compound  symmetry  system  theory  result  experiment
CaTiN2  P4/nmm  -  r²SCAN  volumetric mass density 3.58 g/cm^3; energy above the lowest-energy combination of other phases -91 meV per atom; atomization energy per atom 5.72 eV per atom  -
Ru4CeLa  F-43m  -  r²SCAN  volumetric mass density 10.36 g/cm^3; atomization energy per atom 5.70 eV per atom; density of states at the Fermi level 0.62 per eV per atom  -
Cl6O4F8  P-1  -  r2SCAN+rVV10  volumetric mass density 2.29 g/cm^3; energy above the lowest-energy combination of other phases 15 meV per atom; atomization energy per atom 1.94 eV per atom  -
hexagonal lanthanum(III) bromide  P6_3/m  -  r²SCAN  volumetric mass density 4.94 g/cm^3; atomization energy per atom 4.28 eV per atom  density 5.07 g/cm³ (given as specific gravity), cohesive energy 4.32 eV per atom (heats of formation)
RhCuSr2O6  I4/m  -  r²SCAN  volumetric mass density 6.08 g/cm^3; energy above the lowest-energy combination of other phases 25 meV per atom; atomization energy per atom 4.73 eV per atom; density of states at the Fermi level 0.20 per eV per atom  -
RhRu2B4  R-3m  -  r²SCAN  volumetric mass density 8.56 g/cm^3; atomization energy per atom 6.43 eV per atom; density of states at the Fermi level 0.249 per eV per atom  -
RuCr3Ba2As4  C2/m  -  r²SCAN  volumetric mass density 6.14 g/cm^3; atomization energy per atom 3.95 eV per atom; density of states at the Fermi level 0.33 per eV per atom  -
Rb2CuF5  P4/mmm  -  r²SCAN  volumetric mass density 3.74 g/cm^3; energy above the lowest-energy combination of other phases -29 meV per atom; atomization energy per atom 3.67 eV per atom  -
AlCoF6  R-3  without spin polarization  r²SCAN  volumetric mass density 4.05 g/cm^3; atomization energy per atom 4.66 eV per atom  -
PtMg  P2_13  -  r²SCAN  volumetric mass density 11.33 g/cm^3; energy above the lowest-energy combination of other phases 158 meV per atom; density of states at the Fermi level 0.39 per eV per atom  -
InTeCl (indium telluride chloride)  C2/m  -  r2SCAN+rVV10  volumetric mass density 5.10 g/cm^3; energy above the lowest-energy combination of other phases 16 meV per atom; atomization energy per atom 3.02 eV per atom  -
Au7MgSb  Amm2  -  r2SCAN+rVV10  volumetric mass density 14.95 g/cm^3; energy above the lowest-energy combination of other phases 66 meV per atom; atomization energy per atom 3.60 eV per atom; density of states at the Fermi level 0.33 per eV per atom  -
MnO  Pa-3  -  r²SCAN  volumetric mass density 5.08 g/cm^3; energy above the lowest-energy combination of other phases 74 meV per atom; atomization energy per atom 4.86 eV per atom  MnO (Fm-3m): cohesive energy 915.1 kJ/mol (298 K); MnO (manganosite, Fm-3m): density 5.36 g/cm³ (specific gravity of mineral)
VCu2CsTe4  Ama2  -  GGA-PBE  volumetric mass density 5.15 g/cm^3; energy above the lowest-energy combination of other phases -13 meV per atom; atomization energy per atom 3.30 eV per atom  -
NaAgBi2O4  C2  -  r²SCAN  volumetric mass density 8.07 g/cm^3; energy above the lowest-energy combination of other phases 62 meV per atom; atomization energy per atom 3.61 eV per atom  -
Ho3Li2F11  P1  -  r²SCAN  volumetric mass density 5.79 g/cm^3; energy above the lowest-energy combination of other phases 88 meV per atom  -
W2Cs3F9  R3m  -  r2SCAN+U  volumetric mass density 5.63 g/cm^3  -
CsH3P2O6  P-1  -  r²SCAN  volumetric mass density 2.84 g/cm^3; energy above the lowest-energy combination of other phases 38 meV per atom; atomization energy per atom 4.44 eV per atom  -
Pt5CeSi  P4/mmm  -  r²SCAN  volumetric mass density 16.11 g/cm^3; atomization energy per atom 6.20 eV per atom; density of states at the Fermi level 0.454 per eV per atom  -
YTh2S  R3m  -  r²SCAN  volumetric mass density 8.57 g/cm^3; energy above the lowest-energy combination of other phases 177 meV per atom; atomization energy per atom 5.69 eV per atom; density of states at the Fermi level 0.91 per eV per atom  -
Al3Hf4  P6/mmm  -  r2SCAN+rVV10  volumetric mass density 9.97 g/cm^3; energy above the lowest-energy combination of other phases -48 meV per atom; atomization energy per atom 5.87 eV per atom; density of states at the Fermi level 0.33 per eV per atom  density 9.844 g/cm³ (X-ray)
AuNa3Po2  R-3c  -  r2SCAN+rVV10  volumetric mass density 5.84 g/cm^3; energy above the lowest-energy combination of other phases 26 meV per atom; atomization energy per atom 2.70 eV per atom  -
Ba2Co2O5  C2/c  -  PBE+U  volumetric mass density 5.79 g/cm^3  -
RhCoFe2  P4/mmm  -  GGA-PBE  volumetric mass density 8.97 g/cm^3; energy above the lowest-energy combination of other phases 45 meV per atom; atomization energy per atom 5.16 eV per atom; density of states at the Fermi level 0.96 per eV per atom  -